First-principles data

chalcopyrite MgGeP2 by AFQMC on the volume (with the RPA's size correction) => AFQMC bulk modulus 74.2 GPa, volume from auxiliary-field quantum Monte Carlo 21.84 Å3/atom, ΔV/V (AFQMC − DFT) -1.0 %